DFT results

[r2SCAN+rVV10] C6N2Se2S2Cl2 (P21/c): formation energy from the elements = 0.19 eV per atom